First-principles data

* CoFeLi4S4 (#1), compare: mixture: RPBE volume V from the Hammer–Hansen–Nørskov functional (RPBE) 16.92 Å3/atom, energy of formation E_f at the RPBE level -0.804 eV/atom, maximum local magnetic moment (RPBE) 2.86 μB